CaMgAg₄Zn₂ in R3̄m, No. 166
functional: DFT (r2SCAN)
reflection dip wavelength λ_dip: 440 nm
dip reflectivity R_dip: 47 %

Hf₂FeCu in Fm3̄m, No. 225
functional: DFT (r2SCAN)
reflection dip wavelength λ_dip: 390 nm
dip reflectivity R_dip: 39 %

LaAg₂GaAl in P4/nmm, No. 129
functional: DFT (r2SCAN)
reflection dip wavelength λ_dip: 400 nm
dip reflectivity R_dip: 35 %

BaPd₂Sb₂ in P4/nmm, No. 129
functional: DFT (r2SCAN)
reflection dip wavelength λ_dip: 480 nm
dip reflectivity R_dip: 22 %

Ca₃Pt₄Ge₄ in Immm, No. 71
functional: DFT (r2SCAN)
reflection dip wavelength λ_dip: 410 nm
dip reflectivity R_dip: 40 %

VSe2 in P63/mmc
functional: r2SCAN+rVV10
reflection dip wavelength λ_dip: 460 nm
dip reflectivity R_dip: 32 %

Zr₂CrRh in P4/mmm, No. 123
functional: DFT (r2SCAN)
reflection dip wavelength λ_dip: 410 nm
dip reflectivity R_dip: 47 %

NbFeRh₆ in P4/mmm, No. 123
functional: DFT (r2SCAN)
reflection dip wavelength λ_dip: 700 nm
dip reflectivity R_dip: 66 %

Y3RhPt2AlSn2 in Amm2
functional: DFT (r2SCAN)
reflection dip wavelength λ_dip: 740 nm
dip reflectivity R_dip: 45 %

CaLa₃Cu₄ in P4/mmm, No. 123
functional: DFT (r2SCAN)
reflection dip wavelength λ_dip: 600 nm
dip reflectivity R_dip: 46 %

Ho₄Rh₇Ge₆ in Im3̄m, No. 229
functional: DFT (r2SCAN)
reflection dip wavelength λ_dip: 440 nm
dip reflectivity R_dip: 44 %

La₂AgAl₄Si₃ in P4̄m2, No. 115
functional: DFT (r2SCAN)
reflection dip wavelength λ_dip: 460 nm
dip reflectivity R_dip: 54 %

MgRu₄Sn₃ in I4/mmm, No. 139
functional: DFT (r2SCAN)
reflection dip wavelength λ_dip: 410 nm
dip reflectivity R_dip: 37 %

Ba₂MgZn₃In₄ in P4̄m2, No. 115
functional: DFT (r2SCAN)
reflection dip wavelength λ_dip: 700 nm
dip reflectivity R_dip: 52 %

ScHfSe₃ in C2/m, No. 12
functional: DFT (r2SCAN)
reflection dip wavelength λ_dip: 700 nm
dip reflectivity R_dip: 16 %

Co₂PtTe₆ in P3̄1m, No. 162
functional: r2SCAN+rVV10
reflection dip wavelength λ_dip: 630 nm
dip reflectivity R_dip: 52 %

CaHf₂Pt₂ in I4/mmm, No. 139
functional: DFT (r2SCAN)
reflection dip wavelength λ_dip: 560 nm
dip reflectivity R_dip: 38 %

Zr3Mn2Al in P4/mmm
functional: DFT (r2SCAN)
reflection dip wavelength λ_dip: 420 nm
dip reflectivity R_dip: 47 %